Crystal & Space group & Functional & Result \\
\hline
trigonal Sr3FeSn2O9 & P-3m1 & r²SCAN+U & resistivity times mean free path along worst axis 230 ×10⁻¹⁶ Ω m²; spin polarisation of current 100 % \\
orthorhombic Ca6Au5P & Immm & r2SCAN & resistivity times mean free path along worst axis 34.2 ×10⁻¹⁶ Ω m² \\
orthorhombic HfTa5Mn6 & Cmmm & r2SCAN & resistivity times mean free path along worst axis 16.5 ×10⁻¹⁶ Ω m² \\
MoRhIr2 & Amm2 & r2SCAN & resistivity times mean free path along worst axis 10.5 ×10⁻¹⁶ Ω m² \\
Sc4AsTe3 & Cmmm & r2SCAN & resistivity times mean free path along worst axis 31.7 ×10⁻¹⁶ Ω m² \\
tetragonal La5PtCu2 & I4/mcm & r2SCAN & resistivity times mean free path along worst axis 35.8 ×10⁻¹⁶ Ω m²; spin polarisation of current 4 % \\
monoclinic Au2ZnSn & P2_1/m & r2SCAN & resistivity times mean free path along worst axis 12.2 ×10⁻¹⁶ Ω m² \\
rhombohedral Ti3Pt4 & R-3 & r2SCAN & resistivity times mean free path along worst axis 26.1 ×10⁻¹⁶ Ω m² \\
tetragonal HfNi2Ir & P4/mmm & r2SCAN & resistivity times mean free path along worst axis 16.7 ×10⁻¹⁶ Ω m²; spin polarisation of current -6 % \\
MoNiPt2 & Pmmn & r2SCAN & resistivity times mean free path along worst axis 26.4 ×10⁻¹⁶ Ω m² \\
La2RuIn & Amm2 & r2SCAN & resistivity times mean free path along worst axis 35.4 ×10⁻¹⁶ Ω m² \\
hexagonal Mg5Pd2 & P6_3/mmc & r2SCAN & resistivity times mean free path along worst axis 17.6 ×10⁻¹⁶ Ω m² \\
trigonal Ag6SbO6 & P-31c & r2SCAN & resistivity times mean free path along worst axis 78.7 ×10⁻¹⁶ Ω m²; spin polarisation of current -95 % \\
tetragonal SnSb & I4mm & r²SCAN+rVV10 & resistivity times mean free path along worst axis 68.3 ×10⁻¹⁶ Ω m² \\
orthorhombic NbBeBi & Cmcm & r²SCAN+rVV10 & resistivity times mean free path along worst axis 67.9 ×10⁻¹⁶ Ω m² \\
orthorhombic RhCuGa2 & Cmme & r2SCAN & resistivity times mean free path along worst axis 78.7 ×10⁻¹⁶ Ω m² \\